First-principles data

CsCuS$_{3}$ [C2/c, no. 15] by r²SCAN+rVV10 => volume 24.6 Å³ per atom
NiIn$_{2}$Te$_{4}$ [R$\bar{3}$m, no. 166] by r²SCAN+rVV10 => volume 31.4 Å³ per atom
CaMg$_{2}$Pt [Cmcm, no. 63] by r2SCAN => volume 22.7 Å³ per atom
Ca$_{4}$PtBiO [I4mm, no. 107] by r²SCAN+rVV10 => volume 24.2 Å³ per atom
Nd$_{2}$BC [C2/m, no. 12] by optB86b-vdW => volume 21.2 Å³ per atom
CaMgF$_{4}$ [C2/c, no. 15] by r2SCAN => volume 12.2 Å³ per atom
AgCdSbS$_{4}$ [C2, no. 5], ordered variant in I$\bar{4}$ by MACE-MPA-0 (machine-learned potential) => volume 27.9 Å³ per atom
Mg4HfN4 [C2/c] by r2SCAN => volume 12.3 Å³ per atom
ZnIn$_{2}$Se$_{3}$S [P1, no. 1] by r²SCAN+rVV10 => volume 26.0 Å³ per atom
Al$_{5}$N$_{2}$AsSb$_{2}$ [R3m, no. 160] by PET-OMAD-S (machine-learned potential) => volume 17.5 Å³ per atom
RbBaPaSe$_{4}$ [I4mm, no. 107] by r²SCAN+rVV10 => volume 35.2 Å³ per atom
Ca$_{3}$Pt$_{7}$Si$_{2}$ [R$\bar{3}$m, no. 166] by r2SCAN => volume 18.0 Å³ per atom
NiIn4Ag [P4/mmm] by r2SCAN => volume 20.6 Å³ per atom
K2PdO2 [Immm] by PBEsol => volume 15.9 Å³ per atom
La$_{3}$LuAg$_{4}$O$_{4}$ [I4mm, no. 107] by PBEsol => volume 19.6 Å³ per atom
Ti$_{5}$Al$_{4}$ [P6$_{3}$/mcm, no. 193] by HSE06 => volume 16.0 Å³ per atom